First-principles data

Within DFT-r2SCAN, Na₂Mo₃Se₄ in P-1 is found to have a V/N of 21 Å³ per atom. Ti₂OsPdSb₂ in I-42d was studied in r²SCAN shifted to the HSE06 gap, where its computed absorption onset energy minus bandgap equals 0.29 eV, its threshold energy for direct absorption of 10 per micrometer equals 1.79 eV, its direct optical absorption coefficient α at λ = 589 nm equals 51 per μm and its maximum theoretical PV efficiency for a 0.5-micrometer-thick absorber (direct absorption only) equals 25.2 %. The (1 1 1) surface of Rb₂ReBr₆ in Fm-3m (film thickness 12.1 Å) was studied in DFT-PBEsol (remark: not the ground state), where its maximum site-projected spin moment equals 2.031 μ_B. LaMn6Sn4Ge2 in P6/mmm was studied in DFT-r2SCAN, where its lanthanum electric field gradient (Vzz) equals 2.14 ×10²¹ V/m², its electric field gradient asymmetry η at the lanthanum nucleus equals 0.00, its magnitude of the La quadrupole coupling constant equals 10.7 MHz, its highest La NQR frequency equals 2.28 MHz, its manganese electric field gradient (Vzz) equals -2.59 ×10²¹ V/m² and its electric field gradient asymmetry η at the manganese nucleus equals 0.12.